Simulation summary

Crystal & Symmetry & Functional & Unsigned on-site spin magnetic moment (Cu, w/ SOC) [μB] & Unsigned on-site spin magnetic moment (Ni, w/ SOC) [μB] \\
\hline
CuF$_6$NiPb & C2/c & r2SCAN+U & 0.81 & 1.74 \\